- AcPS in Pnma, (001) surface: HSE06, as a correction to r²SCAN+rVV10 (remark: about 1.5 eV less on a face of like energy) surface ionisation energy (IE) of the most stable crystal face calculated with HSE06 5.04 eV, E_vac − E_C (HSE06) 4.17 eV
- ZnAl2GeN4 in Pmn2_1, (0 1 0) surface: HSE06, as a correction to r²SCAN (remark: about 0.6 eV less on a face of like energy) surface ionisation energy (IE) of the most stable crystal face calculated with HSE06 6.88 eV, E_vac − E_C (HSE06) 2.43 eV